Calculated properties

Within HSE06 with spin–orbit coupling, tetragonal SnZrTe (P4/nmm, no. 129) is found to have a thermopower S (undoped, T = 600 K) of 16 uV/K and a thermopower S (undoped, T = 900 K) of 23 uV/K.

rhombohedral Ge₂SeS (R3m, no. 160) was studied in HSE06 with spin–orbit coupling, where its Sa (undoped, 300 K) equals -784 uV/K, its Sa (undoped, 600 K) equals -440 uV/K, its Sa (undoped, 900 K) equals -315 uV/K, its intrinsic Seebeck coefficient along the c axis at 600 K equals 238 uV/K and its intrinsic Seebeck coefficient along the c axis at 900 K equals 167 uV/K.

monoclinic Ta₂TiMg₂N₆ (C2/m, no. 12) was studied in HSE06 with spin–orbit coupling, where its intrinsic thermopower along the most conductive direction at 900 K equals -34 uV/K, its thermopower S at 900 K (undoped, direction of second-highest electrical conductivity) equals 146 uV/K and its intrinsic S at T = 900 K along the principal axis with the smallest σ equals -469 uV/K.

Within r²SCAN with spin–orbit coupling, WP2 (Cmc21) (remark: The undoped crystal's own electrons and holes change the coefficient by 10 μV/K or more up to 10²¹ per cm³ at 300 K, up to 10²¹ at 600 K and up to 10²¹ at 900 K, and the second set's often at heavier doping and lower temperature too. Those values hang on the overlap, and on giving electrons and holes the same relaxation time. r2SCAN can close a real gap. HSE06 gives these bands no gap) is found to have an intrinsic Seebeck coefficient along the c axis at 300 K of 7 uV/K, an intrinsic Seebeck coefficient along the c axis at 600 K of 12 uV/K and an intrinsic Seebeck coefficient along the c axis at 900 K of 13 uV/K.

Within r²SCAN with spin–orbit coupling, orthorhombic Cu₂GeS₃ (Imm2, no. 44) (remark: The undoped crystal's own electrons and holes change the coefficient by 10 μV/K or more up to 10²⁰ per cm³ at 300 K, up to 10²⁰ at 600 K and up to 10²¹ at 900 K, and the second set's often at heavier doping and lower temperature too. Those values, of which some even have their sign reversed, hang on the overlap, and on giving electrons and holes the same relaxation time. r2SCAN can close a real gap. HSE06 gives these bands a gap of 0.65 eV) is found to have an intrinsic Seebeck coefficient along the c axis at 300 K of 12 uV/K, an intrinsic Seebeck coefficient along the c axis at 600 K of 18 uV/K and an intrinsic Seebeck coefficient along the c axis at 900 K of 39 uV/K.

Within HSE06 with spin–orbit coupling, GaAlTe2 (P-6m2) is found to have a Sa (undoped, 600 K) of -532 uV/K, a Sa (undoped, 900 K) of -398 uV/K, an intrinsic Seebeck coefficient along the c axis at 600 K of 797 uV/K and an intrinsic Seebeck coefficient along the c axis at 900 K of 563 uV/K.

orthorhombic ScCuSrSe₂S (Cmcm, no. 63) was studied in HSE06 with spin–orbit coupling, where its thermopower S (undoped, T = 900 K) equals -143 uV/K.

Within r²SCAN with spin–orbit coupling, orthorhombic Sn₂Pt₂NbSc (Pmn2₁, no. 31) (remark: The undoped crystal's own electrons and holes change the coefficient by 10 μV/K or more up to 10¹⁸ per cm³ at 600 K and up to 10¹⁹ at 900 K, and the second set's often at heavier doping and lower temperature too. Those values, of which some even have their sign reversed, hang on the gap, and on giving electrons and holes the same relaxation time. HSE06 gives these bands a gap of 0.88 eV) is found to have an intrinsic Seebeck coefficient along the c axis at 300 K of -502 uV/K, an intrinsic Seebeck coefficient along the c axis at 600 K of -275 uV/K and an intrinsic Seebeck coefficient along the c axis at 900 K of -198 uV/K.

Within r²SCAN with spin–orbit coupling, monoclinic IrSnS (P2₁/c, no. 14) (remark: The undoped crystal's own electrons and holes change the coefficient by 10 μV/K or more up to 10¹⁹ per cm³ at 600 K and up to 10¹⁹ at 900 K, and the second set's often at heavier doping and lower temperature too. Those values hang on the gap, and on giving electrons and holes the same relaxation time. r2SCAN usually makes a gap too narrow. HSE06 gives these bands a gap of 0.70 eV) is found to have an intrinsic S at T = 300 K along the principal axis with the smallest σ of -202 uV/K, an intrinsic S at T = 600 K along the principal axis with the smallest σ of -140 uV/K and an intrinsic S at T = 900 K along the principal axis with the smallest σ of -119 uV/K.

Within HSE06 with spin–orbit coupling, TlAgI2 (I4/mcm) is found to have a thermopower S (undoped, T = 900 K) of -404 uV/K.

Within r²SCAN with spin–orbit coupling, hexagonal In₂Zn₄O₇ (P6₃/mmc, no. 194) (remark: The undoped crystal's own electrons and holes change the coefficient by 10 μV/K or more up to 10¹⁸ per cm³ at 900 K, and the second set's often at heavier doping and lower temperature too. Those values hang on the gap, and on giving electrons and holes the same relaxation time. r2SCAN usually makes a gap too narrow) is found to have a Sa (undoped, 600 K) of -782 uV/K and a Sa (undoped, 900 K) of -513 uV/K.

Ag3Sc(AsO4)2 (C2/m) was studied in r²SCAN with spin–orbit coupling (remark: The undoped crystal's own electrons and holes change the coefficient by 10 μV/K or more up to 10¹⁸ per cm³ at 900 K, and the second set's often at heavier doping and lower temperature too. Those values hang on the gap, and on giving electrons and holes the same relaxation time. r2SCAN usually makes a gap too narrow. HSE06 gives these bands a gap of 2.61 eV; The holes are so heavy that they may hop rather than move in bands, which the calculation assumes), where its intrinsic thermopower along the most conductive direction at 900 K equals -678 uV/K, its thermopower S at 900 K (undoped, direction of second-highest electrical conductivity) equals -776 uV/K and its intrinsic S at T = 900 K along the principal axis with the smallest σ equals -755 uV/K.

In3AsSe3 (Cm) was studied in r²SCAN with spin–orbit coupling (remark: The undoped crystal's own electrons and holes change the coefficient by 10 μV/K or more up to 10¹⁸ per cm³ at 600 K and up to 10¹⁹ at 900 K, and the second set's often at heavier doping and lower temperature too. Those values, of which some even have their sign reversed, hang on the gap, and on giving electrons and holes the same relaxation time. r2SCAN usually makes a gap too narrow. HSE06 gives these bands a gap of 0.91 eV), where its intrinsic thermopower along the most conductive direction at 300 K equals -363 uV/K, its intrinsic thermopower along the most conductive direction at 600 K equals -149 uV/K, its intrinsic thermopower along the most conductive direction at 900 K equals -89 uV/K, its thermopower S at 300 K (undoped, direction of second-highest electrical conductivity) equals -738 uV/K, its thermopower S at 600 K (undoped, direction of second-highest electrical conductivity) equals -385 uV/K and its thermopower S at 900 K (undoped, direction of second-highest electrical conductivity) equals -279 uV/K.

orthorhombic AgYBaTeSe₂ (Cmcm, no. 63) was studied in r²SCAN with spin–orbit coupling, where its Sa (undoped, 600 K) equals 19 uV/K, its Sa (undoped, 900 K) equals -54 uV/K, its intrinsic b-axis thermopower at 600 K equals -591 uV/K, its intrinsic b-axis thermopower at 900 K equals -515 uV/K, its intrinsic Seebeck coefficient along the c axis at 600 K equals 474 uV/K and its intrinsic Seebeck coefficient along the c axis at 900 K equals 328 uV/K.

monoclinic InBiSe₂ (C2/m, no. 12) was studied in HSE06 with spin–orbit coupling, where its thermopower S (undoped, T = 300 K) equals 21 uV/K, its thermopower S (undoped, T = 600 K) equals 29 uV/K and its thermopower S (undoped, T = 900 K) equals 27 uV/K.

hexagonal NiCaO₃ (P6₃mc, no. 186) was studied in r²SCAN+U with spin–orbit coupling, where its Sa (undoped, 900 K) equals 576 uV/K and its intrinsic Seebeck coefficient along the c axis at 900 K equals 14 uV/K.